Calculated properties

Crystal; Space group; System; Method; Remark; Result
La2CoAgGa; P21/m; -; r2SCAN + spin-orbit coupling; -; spin magnetisation 0.08 T
C3S2; Cmce; at 1 GPa; r2SCANh; -; theoretical VBM–CBM gap 2.48 eV
VGa12Al6; R-3, #148; -; DFT-r2SCAN; -; ρλ product along the least favorable axis 19.7 ×10⁻¹⁶ Ω m²
Li2FeV(P2O7)2; P1, #1; -; r2SCAN+U; -; "occupation n_2p per O atom 5.1; occupied O 2p band center relative to the valence band maximum -4.49 eV"
Mg4NiAg2; R-3m; -; DFT-r2SCAN; -; "interband imaginary permittivity ε″ at 0.5 eV 57; interband imaginary permittivity ε″ at 0.75 eV 38; interband imaginary permittivity ε″ at 1 eV 48; interband imaginary permittivity ε″ at 1.25 eV 36; interband imaginary permittivity ε″ at 1.5 eV 24; interband imaginary permittivity ε″ at 2 eV 14"
junction between Ba0.5Pb0.5SnO3 and Sr0.5Pb0.5HfO3 grown on KTa0.75Nb0.25O3(001); -; -; a dielectric-dependent hybrid + spin-orbit coupling; -; "ΔEv (Ba0.5Pb0.5SnO3 relative to Sr0.5Pb0.5HfO3) -0.529 eV; theoretical band gap of Ba0.5Pb0.5SnO3 3.16 eV; theoretical band gap of Sr0.5Pb0.5HfO3 3.88 eV"
Sb28Te72 glass; -; -; r2SCAN with HSE06's shift; a learned potential made the glass; refractive index at 1550 nm 5.007
CuH4P2O6; P21/c, #14; -; r2SCAN shifted to the HSE06 gap; -; "index of refraction along b at a wavelength of 589 nm 1.60; refractive index at 589 nm in a direction 47° from the a axis 1.61; refractive index n for 589 nm light polarised at 37° to the c axis 1.62"